compound, system, method, E(d = 5.67 Å) − E(nearest pair) for q = +1 (lowest found) [eV]
GaAs, beryllium atom occupying a gallium lattice site paired with antisite arsenic on the gallium sublattice (Be_Ga–As_Ga), r2SCAN, 0.13